{"compound": "Sr4SeS3", "space_group": "C2/m", "system": "vacancy on the S sublattice (V_S), 2d position, fractional coordinates 0, 0.5, 0.5", "method": "DFT-HSE06", "remark": "further charges may be stable", "transition level above valence band (+2/+1) [eV]": 1.68, "transition level below conduction band (+2/+1) [eV]": 1.59, "transition level above valence band (+1/0) [eV]": 2.76, "transition level below conduction band (+1/0) [eV]": 0.51}
{"compound": "Ir2WAl", "space_group": "P4/mmm", "method": "DFT-r2SCAN", "permittivity at 633 nm (ε1)": 16, "permittivity at 633 nm (ε2)": 22}
{"compound": "Pb2GeO4", "space_group": "I4/mmm", "method": "BEEF-vdW", "formation energy [eV/atom]": -1.31}
{"compound": "Ba3TiSn2O9", "space_group": "P-3m1", "method": "DFT-PBEsol", "shear modulus (Hill average) [GPa]": 101.1, "Young's modulus (Hill average) [GPa]": 250.8, "elastic constant C11 [GPa]": 296.8, "elastic constant C12 [GPa]": 94.13, "elastic constant C13 [GPa]": 92.09, "elastic constant C33 [GPa]": 298.0}
{"compound": "CaTi4(AsO4)6", "space_group": "R-3", "method": "DFT-r2SCAN", "formation energy [eV/atom]": -2.15}
{"compound": "TiPtSi", "space_group": "P-62m", "method": "DFT-r2SCAN", "bulk modulus [GPa]": 203}
{"compound": "chalcopyrite LiInTe2", "space_group": "I-42d", "system": "lattice parameters and atomic positions from r2SCAN+rVV10", "method": "G0W0@r2SCAN, plus r2SCAN's shift by spin-orbit coupling", "theoretical band gap [eV]": 2.49, "observed": "band gap 1.5 eV (tetragonal, direct)"}
{"compound": "Zr5Sn3C", "space_group": "P6_3/mcm", "system": "(11-22)-oriented surface", "method": "DFT-PBEsol", "surface energy [J/m2]": 1.76}
{"compound": "Th2CoC2", "space_group": "I4/mmm", "system": "double counting: fixed, bands: pbesol, kelvin: 600", "method": "PBEsol+DMFT at 600 K with a fixed double counting, paramagnetic", "paramagnet's gap by DMFT [eV]": 0.0, "mass enhancement by DMFT": 1.85, "electronic heat capacity coefficient γ by DMFT, per formula unit [mJ/(mol K²)]": 30.2, "paramagnet's largest lasting local moment along one axis by DMFT [μB]": 0.76, "largest instantaneous local moment along one axis by DMFT [μB]": 1.60}
{"compound": "MnNi15Al4", "space_group": "P4/mmm", "method": "DFT-r2SCAN", "states at the Fermi level [per eV per atom]": 0.52}
{"compound": "LiSn3I8", "space_group": "R-3m", "method": "r2SCAN+rVV10", "states at the Fermi level per eV per atom of its element (Sn 5s)": 0.75, "states at the Fermi level per eV per atom of its element (Sn 5p)": 0.034, "states at the Fermi level per eV per atom of its element (I 5p)": 0.81}
{"compound": "Ag2SnSiTe4", "space_group": "P1", "system": "+3% axial strain in the [010] direction", "method": "DFT-HSE06", "theoretical band gap [eV]": 0.50}
{"compound": "Mg3ZnO4", "space_group": "Cmmm", "system": "Li dopant on a Zn site (Li_Zn)", "method": "DD-RSH-CAM", "remark": "further charges may be stable", "transition level above valence band (+1/-1) [eV]": 1.35, "transition level below conduction band (+1/-1) [eV]": 5.79}
{"compound": "C3H6N2O2S", "space_group": "P2_1/c", "method": "r2SCAN+rVV10", "distance to the next valence band [eV]": 0.00}
{"compound": "Cd2Zn3Se5", "space_group": "R3m", "system": "on the lattice of Mg2Zn3Se5", "method": "DFT-PBEsol", "remark": "doubtful", "mean electronic relative permittivity": 7.615, "long-wavelength refractive index (mean over directions)": 2.760}
{"compound": "NiGa2GeO6", "space_group": "C2/c", "method": "r2SCAN+U", "energy above hull [meV/atom]": 30, "density [g/cm³]": 5.87}